Simulation summary

Q: What does DFT (PBEsol) give for SrZnGeSe4 [No. 40]?
A: The unit cell volume (Z = 4) is 734.3 Å³.

Q: What does PET-OMat-S (machine-learned potential) give for LuCo5 [No. 191]?
A: The unit cell volume is 80.17 Å³ and the number of formula units Z is 1.

Task: estimate the MACE-MPA-0 (machine-learned potential) result for AlB3N2P2 [No. 8].
Answer: unit cell volume 166.0 Å³ and number of formula units Z 2

Q: What does SevenNet-l3i5 (machine-learned potential) give for YZrTaO6 [No. 102]?
A: The unit cell volume is 242.0 Å³ and the number of formula units Z is 2.

Task: estimate the SevenNet-l3i5+D3(BJ) (machine-learned potential) result for ordered Cd2Sn0.5Si0.5O4 [No. 10].
Answer: unit cell volume 168.8 Å³ and number of atoms in the cell 14

Task: estimate the r2SCAN meta-GGA result for LaRhSe [No. 156].
Answer: unit cell volume 64.65 Å³, number of formula units Z 1 and volume per atom 21.55 Å³

Task: estimate the DFT (PBE) result for Be2AlN2Cl [No. 187].
Answer: unit cell volume (Z = 1) 57.65 Å³

Task: estimate the MACE-MPA-0 (machine-learned potential) result for LaMn2Ge2 [I4/mmm].
Answer: unit cell volume 186.8 Å³ and number of atoms in the cell 10

Q: What does r²SCAN+rVV10 give for Sr2Ta5O9 [P4/mmm]?
A: The unit cell volume is 204.3 Å³ and the number of atoms in the cell is 16.

Q: What does DFT (PBE) give for TlGeI3 [No. 63]?
A: The unit cell volume (20 atoms) is 767.1 Å³ and the volume per atom is 38.36 Å³.

Q: What does r2SCAN meta-GGA give for Sr4ZnO5 [No. 62]?
A: The unit cell volume (Z = 4) is 650.8 Å³.

Q: What does DFT (PBEsol) give for Nb4C3Si [No. 194]?
A: The unit cell volume is 196.8 Å³ and the number of formula units Z is 2.

Q: What does vdW-DF-cx give for MgLu2Ta [Fm-3m]?
A: The unit cell volume (Z = 4) is 356.7 Å³ and the volume per atom is 22.29 Å³.

Task: estimate the r2SCAN meta-GGA result for KCa3(CO3)4 [R32].
Answer: unit cell volume (hexagonal axes) 811.8 Å³ and number of formula units Z 3

Task: estimate the PBE+U result for Cs2CoF4 [No. 139].
Answer: unit cell volume (Z = 2) 277.8 Å³

Q: What does PET-OMAD-S (machine-learned potential) give for iron monoboride (FeB) [No. 187]?
A: The unit cell volume (Z = 1) is 15.89 Å³ and the volume per atom is 7.944 Å³.

Q: What does DFT (PBE) give for Ni5Al3Si2 [P4/mmm]?
A: The unit cell volume (10 atoms) is 117.4 Å³ and the volume per atom is 11.74 Å³.

Task: estimate the r2SCAN meta-GGA result for Rh2MoO6 [No. 162].
Answer: unit cell volume (Z = 1) 93.33 Å³

Task: estimate the r²SCAN+rVV10 result for MgMn3Te4 [Pmma].
Answer: unit cell volume 393.1 Å³ and number of formula units Z 2

Q: What does r²SCAN+rVV10 give for VCr2CoAs3 [C2/m]?
A: The unit cell volume (28 atoms) is 425.3 Å³.

Task: estimate the MACE-MPA-0 (machine-learned potential) result for RhNiCuGa [F-43m].
Answer: unit cell volume 203.8 Å³, number of atoms in the cell 16 and volume per atom 12.74 Å³

Task: estimate the r2SCAN meta-GGA result for silica (SiO2) [No. 119].
Answer: unit cell volume (Z = 10) 627.0 Å³

Task: estimate the PET-MAD-S 1.6 (machine-learned potential) result for dhcp aluminum [No. 194].
Answer: unit cell volume 63.95 Å³, number of atoms in the cell 4 and volume per atom 15.99 Å³

Task: estimate the r2SCAN meta-GGA result for Rb3GdCu2S4 [No. 166].
Answer: unit cell volume (hexagonal axes) 1508 Å³ and number of atoms in the cell 60

Task: estimate the DFT (PBEsol) result for In2B3AsSb4 [No. 160].
Answer: unit cell volume (hexagonal axes, 30 atoms) 677.4 Å³

Q: What does SevenNet-0 (machine-learned potential) give for Hf2Zr2C [No. 123]?
A: The unit cell volume (5 atoms) is 96.56 Å³ and the volume per atom is 19.31 Å³.

Q: What does r²SCAN+rVV10 give for Cs5SiP3 [No. 62]?
A: The unit cell volume (36 atoms) is 1288 Å³ and the volume per atom is 35.77 Å³.

Q: What does r2SCAN meta-GGA give for Ti4CuC3 [No. 194]?
A: The unit cell volume is 184.6 Å³ and the number of atoms in the cell is 16.

Task: estimate the GFN1-xTB (tight binding) result for ordered GaP0.5As0.5 [No. 11].
Answer: unit cell volume (8 atoms) 195.5 Å³

Task: estimate the PET-OMat-S (machine-learned potential) result for MgNi6Ge6 [No. 191].
Answer: unit cell volume 176.8 Å³ and number of atoms in the cell 13

Q: What does r2SCAN meta-GGA give for ordered Sr0.5Ca0.5MnP2 [No. 38]?
A: The unit cell volume is 655.7 Å³, the number of atoms in the cell is 32 and the volume per atom is 20.49 Å³.

Q: What does DFT-LDA give for SrPtWO6 [No. 149]?
A: The unit cell volume is 122.0 Å³ and the number of atoms in the cell is 9.